{"compound": "BaZn3V2O8(OH)2", "space_group": "R-3m", "system": "substitutional Li on the Zn site, under the most favorable growth conditions for the defect", "method": "r2SCAN with HSE06 band edges", "remark": "further charges may be stable; By its imaginary polar vibration the perfect crystal would distort at 0 K, and these numbers are for the undistorted form", "formation energy with Fermi level in mid gap [eV]": 0.07}
{"compound": "SnO", "space_group": "Pca21", "system": "conduction-band electrons", "method": "HSE06 with spin–orbit coupling", "Seebeck coefficient at 600 K (doping 1e+18 per cm³) [μV/K]": -611, "Seebeck coefficient at 600 K (doping 1e+19 per cm³) [μV/K]": -414, "Seebeck coefficient at 600 K (doping 1e+20 per cm³) [μV/K]": -230, "Seebeck coefficient at 600 K (doping 1e+21 per cm³) [μV/K]": -97}
{"compound": "ThRu2P2", "space_group": "Pnma", "method": "r²SCAN", "calculated least direct gap [eV]": 0.38, "calculated band gap with spin-orbit coupling [eV]": 0.27}
{"compound": "AgGa4", "space_group": "Imma", "method": "r²SCAN", "mean Bader basin volume (Ag) [Å³]": 18.6, "mean Bader basin volume (Ga) [Å³]": 17.4}